antifluorite lithium oxide, hole carriers by PBEsol on HSE06 bands + spin-orbit coupling (remark: The power factor isn't converged with the carriers' mesh of wavevectors) -> drift mobility at 300 K 15 cm²/(V s), weighted mobility at 300 K 170 cm²/(V s), diffusion coefficient at 300 K 0.39 cm²/s, momentum relaxation time at 300 K 20 fs, acoustic branches share of resistance to nearest 5 percent 15, conductivity mass at 300 K 2.3 m_e